Simulation summary

- Hf2CSn (R-3m), neutral C vacancy, 28-atom cell, from the pure elements: DFT-PBEsol E_form 3.12 eV
- copper titanium indium selenide (CuTi4InSe8) (I-4m2), neutral missing Se atom (VSe) (next to 1 Cu and 3 Ti), 28-atom cell, from the pure elements: BLYP (remark: doubtful: it includes the strain energy of another functional's geometry) E_form 2.32 eV
- hafnium titanium oxide (Hf3TiO8) (P-1), neutral missing Ti atom (VTi), Ti-rich: DFT-r2SCAN E_form 13.56 eV
- Mn3Co4Ge (I4/mmm), neutral Co vacancy, Co-rich: DFT-r2SCAN E_form 1.84 eV
- intermetallic Cs5CuBi2 (R-3m), neutral missing Bi atom (VBi), 32-atom cell, from the pure elements: DFT-HSE06 (remark: doubtful: it includes the strain energy of another functional's geometry) E_form 3.06 eV
- palmierite-type Ba3Nb2O8 (R-3m), neutral Nb vacancy, Nb-rich: DFT-r2SCAN E_form 12.78 eV
- yttrium platinum copper germanide (Y2Pt3CuGe4) (P-4m2), neutral Y-on-Pt antisite (YPt) (5-fold site), 30-atom cell, from the pure elements: DFT-PBEsol E_form 2.66 eV
- W2Mo2GeSi7 (Cm), neutral missing W atom (VW) (next to 2 Ge and 8 Si), 36-atom cell, from the pure elements: vdW-DF3-opt1 (remark: doubtful: it includes the strain energy of another functional's geometry) E_form 2.72 eV
- HfTi3C2N2 (Pmmm), neutral missing Ti atom (VTi) (next to 2 C and 4 N), 32-atom cell, from the pure elements: rev-vdW-DF2 (remark: doubtful: it includes the strain energy of another functional's geometry) E_form 5.33 eV
- intermetallic Ba2Sr7 (P-3m1), neutral missing Sr atom (VSr) (next to 3 Ba and 5 Sr), 36-atom cell, Ba-rich: DFT-r2SCAN E_form 0.94 eV
- Ni3Si (I4/mmm), neutral Ni vacancy (site 3 of 3), 32-atom cell, Ni-rich: rMS-RPBEl (remark: doubtful: it includes the strain energy of another functional's geometry) E_form 1.09 eV
- Pt3In2 (P63/mmc), neutral Pt vacancy, Pt-rich: DFT-r2SCAN E_form 1.51 eV
- scandium silver telluride (ScAgTe2) (R3m), neutral missing Te atom (VTe) (4-fold site), 28-atom cell, from the pure elements: DFT-HSE06 (remark: doubtful: it includes the strain energy of another functional's geometry) E_form 2.60 eV
- Tl2CdGeSe4 (I-42m), neutral Ge-on-Se antisite, 32-atom cell, from the pure elements: OFR2 (remark: doubtful: it includes the strain energy of another functional's geometry) E_form 2.69 eV
- Cs2LiPO4 (Cmc21), neutral missing Li atom (VLi), 32-atom cell, from the pure elements: DFT-r2SCAN E_form 4.95 eV
- Ca2CrSbO6 (P21/c), neutral Cr vacancy, Cr-rich: r2SCAN+U E_form 8.38 eV